Cr9Te (P4/mmm)
functional: r2SCAN+rVV10
formation energy: 0.2 eV/atom

Sr2CaInN3 (P4/mmm)
functional: r²SCAN
formation energy: -0.6 eV/atom

monoclinic C6H6AgN3O4 (P2_1/c)
functional: r2SCAN+rVV10
formation energy: -0.4 eV/atom

tetragonal NaBa2Al2H11 (I4/mmm)
functional: r²SCAN
formation energy: -0.4 eV/atom

trigonal SnSi5 (P3m1)
functional: mBEEF
formation energy: 0.1 eV/atom

monoclinic Na2WO2F4 (C2/m)
functional: LDA
remark: doubtful: it includes the strain energy of another functional's geometry
formation energy: -2.6 eV/atom

monoclinic Ta2Nb5V5 (P2/c), (2,2) superlattice
functional: SOGGA
formation energy: 0.0 eV/atom

cubic NbVMoFe (F-43m)
functional: r²SCAN
formation energy: 0.0 eV/atom

chalcopyrite AgGaSe2 (I-42d)
functional: r2SCAN+D4
formation energy: -0.5 eV/atom
expt.: formation enthalpy = -239.4 kJ/mol (298 K, EMF)

BaSrAlTaO6 (F-43m)
functional: LDA
formation energy: -3.4 eV/atom

Na2CuPuCl8 (P-1)
functional: r2SCAN+rVV10
formation energy: -1.8 eV/atom

hexagonal InWN2 (P-6m2)
functional: GGA-PBEsol
formation energy: -0.3 eV/atom

tetragonal DyMn2Ge2 (I4/mmm)
functional: r²SCAN
formation energy: -0.6 eV/atom

filled skutterudite PrRu4P12
functional: LAK
formation energy: -0.6 eV/atom

triclinic NaLa(SO4)2 (sodium lanthanum sulfate) (P-1)
functional: r2SCAN+rVV10
formation energy: -2.3 eV/atom

tetragonal AgCu5P (P4/mmm)
functional: PET-OMat-S (machine-learned potential)
formation energy: 0.0 eV/atom

C12H4F6 (C2/c)
functional: r2SCAN+rVV10
formation energy: -0.5 eV/atom

Zr4NbNi5Sn5 (R3m)
functional: r²SCAN
formation energy: -0.6 eV/atom

hexagonal AgNiIn2 (P-6m2)
functional: HSE
formation energy: 0.0 eV/atom

KAsO3 (R-3)
functional: GGA-PBEsol
formation energy: -1.6 eV/atom

hexagonal Ni6BiSb5 (P-62m)
functional: r²SCAN
formation energy: -0.2 eV/atom

Cu2ZnMnIn2O6 (Pm)
functional: r2SCAN+U
formation energy: -1.6 eV/atom

Hf5Ru6Sn (Immm)
functional: r²SCAN
formation energy: -0.8 eV/atom

monoclinic C9H7NO4 (P2_1)
functional: r2SCAN+rVV10
formation energy: -0.2 eV/atom

rhombohedral ScTa2Mn9 (R-3m)
functional: r²SCAN
formation energy: 0.0 eV/atom

tetragonal Zr2Rh5AlB2 (P4/mbm)
functional: r²SCAN
formation energy: -0.9 eV/atom

orthorhombic Y2FePuO8 (Cmmm)
functional: r2SCAN+U
formation energy: -2.9 eV/atom

monoclinic Na4MoO5 (P2_1/c)
functional: r²SCAN
formation energy: -2.1 eV/atom

monoclinic ZnInAlS4 (P2_1/m)
functional: r2SCAN+rVV10
formation energy: -1.0 eV/atom

YWN3 (R-3c), no spin
functional: r²SCAN
formation energy: -1.1 eV/atom

rhombohedral Y3MgAl8 (R3m)
functional: r²SCAN
formation energy: -0.4 eV/atom

tetragonal HfGeO4 (hafnium germanate) (I4_1/amd)
functional: LDA
formation energy: -2.9 eV/atom